Task: estimate the DFT-r2SCAN result for NbFe6Al6 in Immm.
Answer: plasma frequency 2.81 eV, root-mean-square Fermi velocity 2.57 ×10⁵ m/s, interconnect figure of merit ρλ 17.8 ×10⁻¹⁶ Ω m², ħω_p,min 2.50 eV, maximum plasma frequency 3.26 eV and figure of merit ρλ along the optimal transport axis 13.5 ×10⁻¹⁶ Ω m²

Task: estimate the DFT-r2SCAN result for hafnium rhodium silicide (HfRh₂Si₂) in I4/mmm, no. 139.
Answer: plasma frequency 5.31 eV, root-mean-square Fermi velocity 6.95 ×10⁵ m/s, interconnect figure of merit ρλ 12.7 ×10⁻¹⁶ Ω m², ħω_p,min 4.43 eV, maximum plasma frequency 6.72 eV and figure of merit ρλ along the optimal transport axis 8.37 ×10⁻¹⁶ Ω m²